DFT-LDA run on TiIr2 (Cmmm), (010) surface, 11.8 Å film finished: work function Φ = 5.24 eV
DFT (r2SCAN) run on 3C-Ag (110), a half layer of Ag termination above Ag finished: work function Φ = 4.14 eV [lab value: work function = 4.5 eV (single crystal, (110) face)]